Zn2CdBeTeSe3 (space group Pm, #6) | HSE06 | volume of the unit cell (Z = 2): 388.5 Å³ | volume per atom: 24.28 Å³
Al7N2P3As2 (space group Imm2, #44) | PET-OMat-S (machine-learned potential) | cell volume V: 502.0 Å³ | number of formula units Z: 2
CdCaC4N4S4 (space group C2, #5) | GGA-PBEsol | cell volume V (28 atoms): 533.6 Å³
AgNdTe2 (space group P-42_1m, #113) | r2SCANh | unit cell volume (8 atoms): 256.5 Å³
Zn3Mg2Te5 (space group I-4m2, #119) | r²SCAN | cell volume V: 612.2 Å³ | number of atoms in the cell: 20
Mo3Zr3C4Si2 (space group P-3m1, #164) | GGA-PBE | volume of the unit cell (12 atoms): 160.8 Å³
Na2MgBrClI2 (space group Immm) | r²SCAN | volume of the conventional unit cell: 431.9 Å³ | number of formula units Z: 2
Al3Co5 (space group Cmmm, #65) | SevenNet-0 (machine-learned potential) | volume of the conventional unit cell (16 atoms): 184.4 Å³
SrLa2Cu6 (space group P6/mmm) | r²SCAN | conventional cell volume (9 atoms): 189.5 Å³
ZnNiCe (space group P-62m, #189) | r²SCAN | volume of the conventional unit cell (9 atoms): 162.1 Å³ | volume per atom: 18.01 Å³
Ru2GeSi (space group P2_1, #4) | GGA-PBEsol | cell volume V: 107.8 Å³ | number of formula units Z: 2 | volume per atom: 13.48 Å³
Sn2Cd3S2Te3 (space group R3m, #160) | PET-OMat-S (machine-learned potential) | volume of the conventional unit cell (hexagonal axes, 30 atoms): 812.0 Å³
La7SbAs5 (space group Cmcm, #63) | r2SCAN+rVV10 | unit-cell volume: 1618 Å³ | number of atoms in the cell: 52
Sn3Zr2Hf4N4 (space group P3m1, #156) | r²SCAN | unit-cell volume (Z = 1): 206.8 Å³
Ta3NpO10 (space group Fddd, #70) | r2SCAN+U | unit cell volume (112 atoms): 1522 Å³
RuTcZr2 (space group Fm-3m, #225) | r²SCAN | cell volume (16 atoms): 278.7 Å³